| Formula | Space group | Functional | Remark | Result | experiment |
|---|---|---|---|---|---|
| triclinic CaLa₂CrO₆ | P-1 | HSE06 | - | ε_inf 4.71; refractive index (RI) 2.17; double refraction 0.098; sub-gap reflectivity R 0.136; αel 17.4 Å³ per formula unit | - |
| triclinic La₄V₅Si₄O₂₂ | P-1 | HSE06 | - | ε_inf 4.65; refractive index (RI) 2.16; double refraction 0.335; sub-gap reflectivity R 0.134; αel 54.6 Å³ per formula unit | - |
| PbF2 | Fm-3m | HSE06 | - | ε_inf 3.02 | electronic permittivity = 2.9 (fluorite, approximate value) |
| high-temperature Ba₃Y(BO₃)₃ | - | r2SCAN | - | ε_inf 3.18; ionic dielectric constant 8.27; refractive index (RI) 1.78; double refraction 0.017; sub-gap reflectivity R 0.079; αel 23.1 Å³ per formula unit | - |
| orthorhombic MgVO₃ | Cmcm | HSE06 | - | ε_inf 2.99; refractive index (RI) 1.73; double refraction 0.147; sub-gap reflectivity R 0.071; αel 6.61 Å³ per formula unit | - |
| rhombohedral Cs₃Ho₂Br₉ | R-3c | HSE06 | - | ε_inf 3.08; refractive index (RI) 1.75; double refraction 0.003; sub-gap reflectivity R 0.075; αel 48.9 Å³ per formula unit | - |
| ZnSO4 | F-43m | HSE06 | - | ε_inf 1.94; refractive index (RI) 1.39; double refraction 0.000; sub-gap reflectivity R 0.027; αel 6.72 Å³ per formula unit | ZnSO4 (zincosite): refractive index = 1.669 (at 589 nm, single value) |
| monoclinic NaLaMgWO₆ | C2/m | HSE06 | - | ε_inf 3.88; refractive index (RI) 1.97; double refraction 0.083; sub-gap reflectivity R 0.107; αel 14.1 Å³ per formula unit | - |
| orthorhombic BiSc₂TaO₈ | Cmmm | r2SCAN | - | ε_inf 5.31; ionic dielectric constant 23.3; refractive index (RI) 2.31; double refraction 0.363; sub-gap reflectivity R 0.156; αel 20.9 Å³ per formula unit | - |
| hexagonal Sr₆MnN₅ | P6₃/mcm | HSE06 | - | ε_inf 5.71; refractive index (RI) 2.39; double refraction 0.258; sub-gap reflectivity R 0.168; αel 36.1 Å³ per formula unit | - |
| Tb2S3 | Pnma | r2SCAN | - | ε_inf 7.26; ionic dielectric constant 11.4; refractive index (RI) 2.69; double refraction 0.042; sub-gap reflectivity R 0.210; αel 17.6 Å³ per formula unit | - |
| hexagonal Sr₅(PO₄)₃Cl | P6₃/m | r2SCAN | - | ε_inf 2.83; ionic dielectric constant 6.64; refractive index (RI) 1.68; double refraction 0.003; sub-gap reflectivity R 0.065; αel 27.6 Å³ per formula unit | refractive index = 1.664 (hexagonal, at 589 nm, along c) |
| monoclinic MgCdS₂ | Cm | r2SCAN | - | ε_inf 4.51; ionic dielectric constant 2.99; refractive index (RI) 2.12; double refraction 0.009; sub-gap reflectivity R 0.129; αel 12.3 Å³ per formula unit | - |
| C-type FeP₃O₉ | - | r2SCAN+U and HSE06 | - | ε_inf 2.82; ionic dielectric constant 4.16; refractive index (RI) 1.68; double refraction 0.019; sub-gap reflectivity R 0.064; αel 14.4 Å³ per formula unit | - |
| tetragonal CsCuO | I4/mmm | r2SCAN | - | ε_inf 3.78; frequency of the lowest-lying optic mode at the zone centre 41 cm⁻¹; wavenumber of the highest vibrational mode at the Brillouin zone center with TO–LO splitting 626 cm⁻¹; frequency of the softest polar mode 61 cm⁻¹; static birefringence 0.161 | - |
| Zr2Pt2AlSb | I-42d | HSE06 | - | ε_inf 14.9; refractive index (RI) 3.86; double refraction 0.014; sub-gap reflectivity R 0.347; αel 24.6 Å³ per formula unit | - |
| La4Si2O7Se3 | I41/amd | HSE06 | - | ε_inf 4.92; refractive index (RI) 2.22; double refraction 0.021; sub-gap reflectivity R 0.143; αel 37.8 Å³ per formula unit | - |
| Sr2RhTaO6 | I4/m | r2SCAN | has imaginary modes | ε_inf 5.65; refractive index (RI) 2.38; double refraction 0.004; sub-gap reflectivity R 0.166; αel 18.2 Å³ per formula unit; ωLO,max 771 cm⁻¹ | - |
| monoclinic Cu₂CdGeSeS₃ | Cm | r2SCAN | - | ε_inf 8.83; ionic dielectric constant 2.77; refractive index (RI) 2.97; double refraction 0.147; sub-gap reflectivity R 0.246; αel 28.4 Å³ per formula unit | - |
| orthorhombic RbSrPO₄ | Pnma | r2SCAN | has imaginary modes | ε_inf 2.75; refractive index (RI) 1.66; double refraction 0.003; sub-gap reflectivity R 0.061; αel 9.04 Å³ per formula unit; ωLO,max 1092 cm⁻¹ | - |
| monoclinic C₄H₁₀Cl₂FeN₂ | C2/c | HSE06 | - | ε_inf 2.67; refractive index (RI) 1.63; double refraction 0.063; sub-gap reflectivity R 0.058; αel 16.3 Å³ per formula unit | - |
| monoclinic Fe(TeO₃)F | P2₁/c | r2SCAN+U and HSE06 | - | ε_inf 4.17; ionic dielectric constant 8.38; refractive index (RI) 2.04; double refraction 0.181; sub-gap reflectivity R 0.117; αel 9.90 Å³ per formula unit | - |
| monoclinic KMn₂O(HPO₄)(PO₄) | P2₁/m | HSE06 | - | ε_inf 3.13; refractive index (RI) 1.77; double refraction 0.040; sub-gap reflectivity R 0.077; αel 18.1 Å³ per formula unit | - |
| rhombohedral Ga₂AlCrO₆ | R3 | HSE06 | - | ε_inf 3.94; refractive index (RI) 1.99; double refraction 0.025; sub-gap reflectivity R 0.109; αel 11.1 Å³ per formula unit | - |
| trigonal Ba₃Hf₂ZrO₉ | P-3m1 | HSE06 | - | ε_inf 4.16; refractive index (RI) 2.04; double refraction 0.000; sub-gap reflectivity R 0.117; αel 27.0 Å³ per formula unit | - |
| SrCaTi2O6 | Pmc21 | HSE06 | - | ε_inf 4.92; refractive index (RI) 2.22; double refraction 0.032; sub-gap reflectivity R 0.143; αel 15.7 Å³ per formula unit | - |
| SbO(SO4) | P-1 | HSE06 | - | ε_inf 3.58; refractive index (RI) 1.89; double refraction 0.389; sub-gap reflectivity R 0.095; αel 10.7 Å³ per formula unit | - |
| monoclinic NaBaScSi₂O₇ | P2₁/m | HSE06 | - | ε_inf 2.92; refractive index (RI) 1.71; double refraction 0.033; sub-gap reflectivity R 0.069; αel 15.0 Å³ per formula unit | - |
| rhombohedral Ag₃BO₃ | R-3c | r2SCAN | - | ε_inf 5.00; ionic dielectric constant 5.72; refractive index (RI) 2.24; double refraction 0.152; sub-gap reflectivity R 0.146; αel 13.0 Å³ per formula unit | - |
| LiErW2O8 | P2/c | r2SCAN | - | ε_inf 4.07; refractive index (RI) 2.02; double refraction 0.080; sub-gap reflectivity R 0.114; αel 17.3 Å³ per formula unit | - |
| tetragonal Sr₄SnSe₅ | I4 | HSE06 | - | ε_inf 5.96; refractive index (RI) 2.44; double refraction 0.109; sub-gap reflectivity R 0.175; αel 44.6 Å³ per formula unit | - |
| monoclinic Y₂O₃ | - | r2SCAN | - | ε_inf 4.03; ionic dielectric constant 16.6; refractive index (RI) 2.01; double refraction 0.040; sub-gap reflectivity R 0.112; αel 8.25 Å³ per formula unit | refractive index = 1.97 (B, at 589 nm); Y2O3 (Ia-3): electronic permittivity = 3.7 (from n squared) |